Calculated properties

According to r²SCAN+D4, AlBiO3 (space group C2/m) (+1% biaxial strain in the (001) plane) has a strain energy of 1.261 meV per atom and an avg. in-plane stress (+ = tension) of 1.694 GPa. According to HSE06, CuMg$_2$Nb$_2$O$_8$ (space group C2/c, #15) has a calculated bandgap energy of 3.34 eV. According to r²SCAN, ScMg$_5$Ag$_4$ (space group P4/mmm, #123) has an Im ε$_{inter}$ at ħω = 0.5 eV of 99, an Im ε$_{inter}$ at ħω = 0.75 eV of 45, an Im ε$_{inter}$ at ħω = 1 eV of 24, an Im ε$_{inter}$ at ħω = 1.25 eV of 21, an Im ε$_{inter}$ at ħω = 1.5 eV of 18 and an Im ε$_{inter}$ at ħω = 2 eV of 15. At the r²SCAN level, Au$_2$SiBi (space group R$\bar{3}$m, #166) shows a C$_{11}$ of 139 GPa, a C$_{12}$ of 77.0 GPa, a C$_{13}$ of 93.2 GPa, a C$_{33}$ of 105 GPa, a C$_{44}$ of 42.2 GPa and a C$_{14}$ of 29.5 GPa. According to r²SCAN shifted to the HSE06 gap, La$_2$Te$_4$SO$_{14}$ (space group P$\bar{1}$, #2) has a refractive index in the long-wavelength limit of 1.95, an electronic dielectric constant of 3.79, an index of refraction at 589 nm of 1.99, a long-wavelength birefringence of 0.104, an optical birefringence at 589 nm of 0.115 and an Abbe coefficient of 30. According to HSE06, the Zn self-interstitial ($\mathrm{Zn_{i}}$) in α-ZnP$_2$O$_6$ (remark: further charges may be stable) has a (2+/+) thermodynamic transition level above the valence band edge of 5.18 eV, a (2+/+) thermodynamic transition level below the conduction band edge of 1.90 eV, a (+/0) thermodynamic transition level above the valence band edge of 5.30 eV and a (+/0) thermodynamic transition level below the conduction band edge of 1.78 eV. At the r²SCAN+rVV10 level, C$_{21}$H$_{25}$NO$_6$ (space group P1, #1) shows a K$_0$ of 10 GPa. At the HSE06 level, Cs$_2$URe$_3$O$_{12}$ (space group R$\bar{3}$m, #166) shows a calculated bandgap E$_g$ for a single spin orientation of 2.69 eV. According to r²SCAN, GaNb$_4$Se$_4$S$_4$ (space group F$\bar{4}$3m, #216) has a crystallographic density D$_x$ of 5.27 g/cm³. At the r²SCAN level, Mg3RhAu (space group Cmcm) shows a N(E$_F$) of 0.35 per eV per atom. At the r²SCAN level, Hf6NiIr5 (space group Immm) shows a formation enthalpy of -0.88 eV per atom. At the r²SCAN+U level, Zr9VO20 (space group P1) shows a C$_{45}$ of -10.2 GPa, a C$_{46}$ of -0.5 GPa and a C$_{56}$ of -12.6 GPa. At the HSE06 level, CIF$_3$ (space group Cmce, #64) shows a calculated bandgap energy of 4.60 eV. According to r²SCAN+U, Na2CrCl2F2 (space group P-1) has an electron effective mass m$_n$* (density of states) of 3.9 m_e, a 300 K effective density of conduction-band states N$_C$ of 1.9e+20 cm⁻³, a separation between the lowest conduction band and the next one of the same spin of 1.01 eV, an effective mass of a hole (m*$_h$) of 7.1 m_e, a hole DOS effective mass of 14 m_e and an effective density of states for holes at T = 300 K of 1.3e+21 cm⁻³. According to r²SCAN, Cu$_2$ZnSiSe$_3$S (space group Cm, #8) has an E_above_hull of 10 meV per atom, an atomisation energy per atom of 3.59 eV per atom and a crystallographic density D$_x$ of 5.02 g/cm³. At the r²SCAN level, MgRu2O6 (space group P-31m) (at 300 K) shows a median mean free path Λ of thermal energy carriers of 18 nm, a median group velocity of heat-carrying phonons of 3.0 km s⁻¹ and a median τ of heat-carrying phonons of 5.7 ps. At the r²SCAN+rVV10 level, BaSb$_2$O$_4$ (space group C2/m, #12) shows an average volume per atom of 20.6 Å^3/atom. According to r²SCAN, Ca$_2$NiCu$_3$Sb$_4$ (space group P$\bar{4}$m2, #115) has a reflectivity for light of wavelength 450 nm of 49 %, a reflectivity for light of wavelength 550 nm of 44 %, a reflectivity for light of wavelength 633 nm of 37 % and a reflectivity for light of wavelength 650 nm of 38 %. According to r²SCAN, CaMn$_6$Ge$_6$ (space group P6/mmm, #191) has an unscreened intraband plasma energy of 3.27 eV, a smallest principal value of unscreened ħω_p of 2.97 eV, a lowest plasmon frequency of 17.45 eV, a solar absorptance α$_s$ (opaque) of 47 %, a luminous transmittance of a 10 nm thick film of 23 % and a spectral width of the hyperbolic regime of 0.00 eV. According to r²SCAN, Sc$_3$Ir$_4$Ga (space group Pmmm, #47) has an electric field gradient V$_{zz}$ at Ga of 2.81 ×10²¹ V/m², a quadrupole asymmetry parameter for gallium of 0.73, a Ga quadrupolar coupling constant C$_Q$ (absolute value) of 11.6 MHz and a highest Ga NQR frequency of 6.32 MHz. According to SevenNet-l3i5 (machine-learned potential), Ti$_4$CoAg (space group P4/mmm, #123) has a formation enthalpy of -0.23 eV per atom. At the r²SCAN level, MgCr$_2$Te$_4$(310) surface (space group Fd$\bar{3}$m, #227) shows a surface formation energy of 0.54 J/m². According to r²SCAN+U, Bi$_2$FeIrO$_8$ (space group Cmmm, #65) has a net magnetization of 0.27 Bohr magnetons per atom. According to r²SCAN, V$_3$Mo$_8$ (space group C2/m, #12) has a V–Mo nearest-neighbor distance of 2.67 Å and a NN Mo–Mo separation of 2.69 Å.